Computed values

## Sn2GaGd in No. 123
r²SCAN results
α_V/3 at 300 K (r2SCAN, full QHA): 20.5 10⁻⁶/K
absolute ratio of negative- to positive-Grüneisen mode contributions to thermal expansion at 300 K, calculated with r²SCAN: 0.00 %